First-principles data

crystal & symmetry & system & method & remark & result & experiment \\
\hline
YB$_4$ (yttrium tetraboride) & P4/mbm & (221) surface plane, a half-occupied layer of B termination above Y & r2SCAN & - & work function φ 3.67 eV & YB4 (phase not stated): work function 3.45 eV (1890 K, effective work function, approximate, thermionic emission) \\
FeN$_4$ (iron tetranitride) & P-1 & -3% biaxial strain in the (001) plane & mBEEF & - & volume per atom 7.2 Å³/atom & - \\
HfGeS & P4/nmm & - & r2SCAN & - & Hf 5d orbital occupancy per atom 2.9; Ge 4s orbital occupancy per atom 1.3; DOS-weighted average of E − E$_F$ over occupied Ge 4s states -9.57 eV; Ge 4p orbital occupancy per atom 2.8; S 3p orbital occupancy per atom 4.6; DOS-weighted average of E − E$_F$ over occupied S 3p states -5.15 eV & - \\
Ta$_4$Mo & I4/m & - & r2SCAN & - & bulk modulus B 213 GPa & - \\
tetragonal Al2 Ga1 In1 Sb4 & I-4 & temperature: 300 & r2SCAN+rVV10 & - & c-axis phonon thermal conductivity κ$_{ph}$ at T = 300 K (Boltzmann transport equation, r²SCAN meta-GGA) 17.21 W/m-K & - \\
CaY2MoO6 & P1 & - & r2SCAN+U & without LO-TO splitting & maximum zone-center phonon frequency (no LO-TO splitting) 648 cm⁻¹ & - \\
Ta$_2$SbSe$_2$ & P2$_1$/m & - & r2SCAN+rVV10 & - & net magnetization 0.00 μB per atom & - \\
BeInAlSe$_2$S$_2$ & C2 & - & PBEsol & - & volume per atom 22.0 Å³/atom & - \\
Sr$_2$YIn$_3$ & Cmmm & - & r2SCAN & - & shortest Y–In distance 3.26 Å; shortest Sr–In distance 3.33 Å & - \\
C$_{11}$H$_9$N$_5$S & P-1 & - & r2SCAN+rVV10 & - & elastic stiffness constant C$_{24}$ -15.4 GPa; elastic stiffness constant C$_{25}$ 0.7 GPa; elastic stiffness constant C$_{26}$ -1.9 GPa; elastic stiffness constant C$_{34}$ -28.8 GPa; elastic stiffness constant C$_{35}$ 4.3 GPa; elastic stiffness constant C$_{36}$ -4.2 GPa & - \\
La$_2$Cu$_2$In & Cmmm & - & r2SCAN & - & unscreened intraband plasma energy 3.89 eV; lowest of the three principal unscreened plasma energies 3.02 eV; energy of the lowest-lying plasmon 10.59 eV; negative of the ratio of the real to the imaginary part of the permittivity at 633 nm 0.17; α$_s$ (opaque sample) 40 %; visible light transmission (VLT) through a 10 nm film 28 % & - \\
CrHfAs$_2$ & P-3m1 & vanadium-on-Hf substitution, 1 in 8 & r2SCAN & - & density of states within about 0.4 eV of the Fermi energy 0.428 states/eV per atom; spin polarisation of the electronic states near the Fermi level 0.42 %; total spin magnetic moment of the cell 1.68 μB; max. atomic spin moment m$_s$ 3.129 μB & - \\
AgMnSeF2 & P4/mmm & - & r2SCAN & - & Ag 4d orbital occupancy per atom 9.8; DOS-weighted average of E − E$_F$ over occupied Ag 4d states -3.67 eV; Mn 3d orbital occupancy per atom 5.0; DOS-weighted average of E − E$_F$ over occupied Mn 3d states -3.30 eV; Se 4p orbital occupancy per atom 4.8; DOS-weighted average of E − E$_F$ over occupied Se 4p states -2.78 eV & - \\
Sr2ZnSi2O7 & P-421m & holes & r2SCAN + spin-orbit coupling & - & 900 K Seebeck coefficient when doped to 1e+18 carriers per cubic centimeter 744 μV/K; 900 K Seebeck coefficient when doped to 1e+19 carriers per cubic centimeter 545 μV/K; 900 K Seebeck coefficient when doped to 1e+20 carriers per cubic centimeter 348 μV/K; 900 K Seebeck coefficient when doped to 1e+21 carriers per cubic centimeter 160 μV/K & - \\
Sc$_3$Au$_4$Zn$_2$ & Amm2 & - & r2SCAN & - & volume per atom 18.4 Å³/atom & - \\
orthorhombic tungsten hexafluoride & - & - & r2SCAN+rVV10 & - & energy above the ground-state hull 0.0 meV/atom; cohesive energy 4.87 eV per atom; density ρ 5.23 g/cm3; formation energy per atom including spin-orbit coupling -2.898 eV per atom & density 4.56 g/cm³ (orthorhombic); WF6 (phase not stated): formation enthalpy -418.2 kcal/mol (solid, referred to 298 K, above its melting point) \\